Calculated properties

1. monoclinic Ba2LaNbO6 [C2/m]: GGA-PBEsol unit-cell volume 317.8 Å³, number of formula units Z 2
2. tetragonal ordered Hf0.25Ti0.75N [P4/mmm]: PET-MAD-S 1.6 (machine-learned potential) cell volume V 81.44 Å³, number of atoms in the cell 8
3. Co3SnSi [P-6m2]: r²SCAN conventional cell volume (Z = 1) 68.05 Å³
4. monoclinic Tl2Mg3(CN2)4 [C2/m]: r2SCAN+rVV10 cell volume V (Z = 2) 457.3 Å³
5. orthorhombic Cu2ZnSiS4: optB86b-vdW unit-cell volume 288.8 Å³, number of atoms in the cell 16
6. LiFeMoO4Cl [P21/m]: r2SCAN+U unit cell volume (Z = 2) 246.9 Å³, volume per atom 15.43 Å³
7. wurtzite GaN: WC conventional cell volume 45.74 Å³, number of atoms in the cell 4
8. monoclinic Sn6C5 [C2/m]: MACE-MPA-0 (machine-learned potential) unit cell volume 335.1 Å³, number of formula units Z 2, volume per atom 15.23 Å³
9. beta-AgMgSb [P4/nmm]: MS-B86bl volume of the conventional unit cell 133.0 Å³, number of atoms in the cell 6
10. BaSnS2 [P21/c]: r²SCAN conventional cell volume (16 atoms) 474.6 Å³, volume per atom 29.66 Å³
11. tetragonal BaTiS3 [P4mm]: GGA-PBEsol unit cell volume (Z = 1) 108.1 Å³
12. trigonal Li4C4Bi [P-3m1]: r²SCAN unit cell volume (18 atoms) 254.9 Å³, volume per atom 14.16 Å³
13. rhombohedral SnSe2 [R-3m]: rev-vdW-DF2 volume of the unit cell (hexagonal axes, Z = 3) 248.2 Å³, volume per atom 27.58 Å³
14. trigonal GaGe2InTe5 [P3m1]: rev-vdW-DF2 unit-cell volume 253.9 Å³, number of atoms in the cell 9
15. tetragonal Cs2HgF4 [I4/mmm]: r²SCAN unit cell volume (14 atoms) 313.6 Å³, volume per atom 22.40 Å³
16. tetragonal LiLaO2 [P4/nmm]: r²SCAN cell volume V 115.5 Å³, number of atoms in the cell 8
17. Ca2ScMnBi4 [P-4m2]: PET-OMat-S (machine-learned potential) unit cell volume (Z = 1) 233.1 Å³
18. cubic AlPt3: MACE-MPA-0 (machine-learned potential) cell volume (4 atoms) 60.38 Å³
19. hexagonal MnAl2Si [P6_3/mmc]: SevenNet-l3i5 (machine-learned potential) volume of the unit cell 108.3 Å³, number of formula units Z 2
20. In2Ga2AlP4Sb [Pm]: GGA-PBEsol unit cell volume 475.8 Å³, number of atoms in the cell 20
21. rhombohedral Gd2Y3Sc27O48 [R-3]: r²SCAN unit cell volume (hexagonal axes, Z = 3) 2974 Å³, volume per atom 12.39 Å³
22. monoclinic Sr2YAgS4 [P2/m]: r²SCAN cell volume V (Z = 1) 194.9 Å³
23. orthorhombic ScInSe3 [Cmc2_1]: r2SCAN+rVV10 conventional cell volume (Z = 4) 510.8 Å³, volume per atom 25.54 Å³
24. Cs2TlCrF6 [Fm-3m]: GGA-PBE volume of the conventional unit cell (40 atoms) 812.4 Å³